Ba4MgSi2N6 (Fddd) / r²SCAN+rVV10 / unit cell volume 1808 Å³ / number of formula units Z 8
BaMn$_2$Sb$_2$ (I4/mmm, No. 139) / DFT (PBE) / conventional cell volume 270.8 Å³ / number of formula units Z 2
Na$_3$ZnH$_5$ (I4/mcm, No. 140) / r2SCAN meta-GGA / unit cell volume 441.0 Å³ / number of atoms in the cell 36 / volume per atom 12.25 Å³
Li$_2$InAlS$_4$ (I$\bar{4}$, No. 82) / PET-MAD-S 1.6 (machine-learned potential) / unit cell volume 341.1 Å³ / number of formula units Z 2
BaAg3Te3 (P63/m) / r²SCAN+rVV10 / unit-cell volume 454.9 Å³ / number of atoms in the cell 14 / volume per atom 32.49 Å³
SnO$_2$ (P6$_2$22, No. 180) / DFT (PBE) / unit cell volume 209.0 Å³ / number of atoms in the cell 9 / volume per atom 23.22 Å³
Pt3Ga (P4/mbm) / r2SCAN meta-GGA / unit cell volume 239.4 Å³ / number of atoms in the cell 16
Na$_3$Sr$_3$Zn$_3$BiAs$_2$ (Imm2, No. 44) / r2SCAN meta-GGA / unit cell volume 636.2 Å³ / number of formula units Z 2 / volume per atom 26.51 Å³